Simulation summary

* NaCl-type CeO: r2SCAN+U intensity reflection coefficient at 450 nm 55 %, intensity reflection coefficient at 550 nm 45 %, intensity reflection coefficient at 633 nm 58 %, intensity reflection coefficient at 650 nm 61 %